Computed values

Crystal; Space group; System; Functional; Film refractive index at 248 nm; k (film, λ = 248 nm)
Hf4Pd3Se; Im-3m; gap: HSE06, wavelength: 248, period: 100, width: 30, height: 150; PBEsol, with independent particles; 2.35; 2.61
ScHfIrPtSb2; Pmm2; gap: HSE06, wavelength: 248, period: 100, width: 30, height: 150; r2SCAN+rVV10 with the gap of HSE06, with independent particles; 2.91; 2.03